{"compound": "α-Al2O3", "system": "Vac_Al–F_O", "method": "HSE06", "remark": "the host may rearrange around F_O–v_Al(+1)", "net spin moment at charge +1 [μ_B]": 1}
{"compound": "zinc-blende InP", "space_group": "F-43m", "system": "O on P's site next to a vacancy of In", "method": "HSE06", "remark": "O_P–v_In can rearrange into a lower defect", "net spin moment at charge 0 [μ_B]": 2, "net spin moment at charge -1 [μ_B]": 1, "net spin moment at charge -2 [μ_B]": 0}
{"compound": "monoclinic Ga2O3", "system": "Vac_Ga–Ti_Ga", "method": "HSE06", "remark": "another spin is within 0.1 eV", "net spin moment at charge +1 [μ_B]": 1}
{"compound": "monoclinic ZrO2", "space_group": "P21/c", "system": "Mg on Zr's site next to Si on Zr's site", "method": "HSE06", "remark": "some electrons of Mg_Zr–Si_Zr(-3) may be the host's own", "net spin moment at charge -3 [μ_B]": 1}
{"compound": "beta-SiC", "system": "Vac_Si–B_C", "method": "HSE06", "remark": "B_C–v_Si(+1) can rearrange into a lower defect", "net spin moment at charge +1 [μ_B]": 0}
{"compound": "monoclinic HfO2", "system": "Ca_Hf–C_O", "method": "HSE06", "remark": "the host may rearrange around C_O–Ca_Hf(+1)", "net spin moment at charge +1 [μ_B]": 1}
{"compound": "ordered Hf0.5Zr0.5O2", "space_group": "Pc", "system": "La_Hf–Al_Hf, alloy in an ordered configuration", "method": "HSE06", "remark": "the host may rearrange around Al_Hf–La_Hf(+1)", "net spin moment at charge +1 [μ_B]": 1}
{"compound": "hexagonal GaN", "system": "Ge_Ga–Fe_Ga", "method": "HSE06", "net spin moment at charge +1 [μ_B]": 5, "net spin moment at charge 0 [μ_B]": 4}
{"compound": "InGaZnO4", "space_group": "P2/m", "system": "Sn_In–Hf_In, alloy in an ordered configuration", "method": "HSE06", "net spin moment at charge +2 [μ_B]": 0}